## LaPd₈Cu₄ (space group I4/mmm, no. 139)
r2SCAN results
CIE L*: 78
CIELAB a*: 2
colour coordinate b*: 2
C* value in CIELAB color space: 3

## 2H-MoS2 (space group P63/mmc), Ir on Mo's site
r2SCAN+rVV10 with HSE06 band edges results
transition level ε(+1/0) measured from the VBM: 0.58 eV
transition level ε(+1/0) measured down from the CBM: 0.90 eV
transition level ε(0/-1) measured from the VBM: 0.83 eV
transition level ε(0/-1) measured down from the CBM: 0.64 eV